{"formula": "Ag2AuSb", "sg": "#156", "xc": "SevenNet-0 (machine-learned potential)", "remark": "doubtful: it relaxed to a cell whose proportions differ from the given one's by over 8%", "volume of the conventional unit cell [Å³]": 83.08, "number of formula units Z": 1, "volume per atom [Å³]": 20.77}
{"formula": "Ga4SnS7", "sg": "Pc", "xc": "vdW-DF2", "volume of the conventional unit cell (24 atoms) [Å³]": 618.0, "volume per atom [Å³]": 25.75}
{"formula": "InMnVF6", "sg": "P312", "xc": "PBEsol", "volume of the conventional unit cell (9 atoms) [Å³]": 148.2}
{"formula": "Al2PSb", "sg": "#115", "xc": "MACE-MPA-0 (machine-learned potential)", "volume of the conventional unit cell [Å³]": 98.99, "number of formula units Z": 1}